Calculated properties

Q: What does r2SCAN give for Rb$_3$RhO$_4$ (I4/mmm)?
A: The unit-cell edge length a is 6.547 Å, the unit-cell edge length c is 7.322 Å, the density is 4.479 g/cc, the mean nearest-neighbor separation is 2.252 Å, the shortest O–neighbor distance in the first coordination shell is 1.854 Å and the longest O–neighbour distance in the first coordination sphere is 1.854 Å.

Task: estimate the PBEsol result for a (100) slab of Rh$_2$InSn (film thickness ~9 Å, {110}-oriented with respect to the parent cubic axes).
Answer: unit-cell edge length a 4.357 Å, cell length b 6.964 Å, mean nearest-neighbor separation 2.702 Å and thickness between the outermost atoms 6.901 Å

Q: What does HSE06 give for Al$_7$As$_4$Sb$_3$ (R3) (+2.4% axial strain in the [0001] direction)?
A: The unit-cell edge length a is 10.96 Å, the unit-cell edge length c is 10.44 Å, the density is 3.915 g/cc, the mean nearest-neighbor separation is 2.516 Å, the shortest Sb–neighbor distance in the first coordination shell is 2.641 Å and the longest Sb–neighbour distance in the first coordination sphere is 2.685 Å.

Task: estimate the r2SCAN result for SrPdIn$_3$Ga (Cm) (-1.5% axial strain in the [010] direction).
Answer: unit-cell edge length a 16.96 Å, cell length b 4.476 Å, unit-cell edge length c 7.372 Å, density 7.218 g/cc, mean nearest-neighbor separation 2.820 Å and shortest Pd–neighbor distance in the first coordination shell 2.536 Å